Calculated properties

According to rVV10, GeSc2SeTe3 in No. 160 has a lowest zone-center optical phonon frequency (negative if imaginary) of 27.18 cm^-1.
At the MACE-MPA-0 (machine-learned potential) level, HfTiPd2Ge4 in No. 99 (keeping the HfTiNi2Ge4 lattice) shows a bulk modulus B0 of 188 GPa.
At the r2SCAN level, LaZn3Ga2 in No. 12 shows a CIE L* of 81, an a* (CIELAB colour) of 0.00, a CIE b* of -1 and a C*ab of 1.
According to HSE06, the P_Si defect in BaSiN2 in No. 64 has a (+1/−1) charge transition level above the VBM of 3.31 eV and a (+1/−1) charge transition level below the CBM of 0.81 eV.
According to r2SCAN, Ca2RhIr3P4 in No. 115 has a free-carrier plasma frequency of 3.81 eV, a Fermi-surface rms average of vF of 5.25 ×10⁵ m/s, a bulk resistivity × electron mean free path of 19.1 ×10⁻¹⁶ Ω m², a plasma frequency along the direction where it is lowest of 1.75 eV, a maximum plasma frequency of 4.49 eV and a figure of merit ρλ along the optimal transport axis of 13.7 ×10⁻¹⁶ Ω m².
At the r2SCAN level, the KNbTeO6 (111) surface in No. 76 shows a surface energy per unit area of 1.0 J m-2.
At the r2SCAN level, the Va_La^0 defect in LaPt5 in No. 191 (La-rich chemical potentials) shows a formation energy of the unrelaxed defect of 6.54 eV and a change in net magnetic moment of 0.0 μ_B.
According to r2SCAN, icosahedral boron arsenide (B6As) (evaluated at temperature T = 600 K) has a cubic-to-harmonic force ratio in percent at classical thermal displacements of 17, a percent 4-phonon contribution to τ⁻¹ of heat-carrying phonons of 3 and a wave-like tunneling share of κL in percent of 1.